First-principles data

r2SCAN+rVV10 with HSE06 band edges predicts that the cubic Rb2TeCl6 (110)/cubic Ge (110) heterojunction, coincidence cell 2 has an E_v(Rb2TeCl6) - E_v(Ge) of -2.28 eV and an E_c(Rb2TeCl6) - E_c(Ge) of 0.123 eV.
r2SCAN+U predicts that Magnéli phase O17Ti9 has a magnetic moment per atom of 0.00 Bohr magnetons per atom.
r2SCAN+U predicts that alpha-F4Mn (at 300 K) has a frequency at which the normalised accumulated lattice thermal conductivity reaches 50% of 49 cm^-1 and a frequency at which the normalised accumulated lattice thermal conductivity reaches 90% of 128 cm^-1.
r2SCAN+U predicts that Na4FeO4 (space group P-1) has an elastic constant C45 of -6.4 GPa, an elastic constant C46 of -3.9 GPa and an elastic constant C56 of -0.8 GPa.
r2SCAN gives Ca2Ir2GaGe3 (space group Cm) a zz component of the Ga electric-field-gradient tensor in its principal axis system of 8.61 ×10²¹ V/m², a quadrupole asymmetry parameter for gallium of 0.03, a modulus of the gallium nuclear quadrupole coupling e²Qq/h of 35.6 MHz and a highest NQR transition frequency for Ga of 17.8 MHz.
r2SCAN gives Ag4La5Sc (space group No. 123) a formation energy of -0.19 eV per atom.
r2SCAN+rVV10 predicts that C6H5AsN2S2 (space group No. 2) has a distance to the convex hull of 341 meV/atom, a cohesive energy of 4.65 eV per atom and a theoretical density of 2.03 g/cc.
r2SCAN predicts that CrN2Ta (space group No. 8) has a magnetic moment per atom of 0.00 Bohr magnetons per atom.
r2SCAN predicts that Zn2MoTc2N6 (space group Cm) has a formation energy of -0.23 eV per atom.
PBEsol gives Mg2N3P (space group No. 36) (+2.4% biaxial strain in the (100) plane) an electron effective mass m* of 0.37 mₑ.
HSE06 predicts that Nb4Zr (space group No. 12) has a V/N of 18.8 Å³ per atom.
r2SCAN predicts that ordered HgS0.8Se0.2 (space group No. 82) has a minimum optical phonon frequency ω_min at the Γ point (imaginary modes negative) of 21.85 cm^-1.